Computed values

- tetragonal SrAu2P2 [I4/mmm, no. 139]: GGA-PBEsol calculated bandgap energy 0.0 eV
- IrPt2AgAl4 [Pmmm]: GGA-PBEsol density of states within about 0.2 eV of the Fermi energy 0.367 states/eV per atom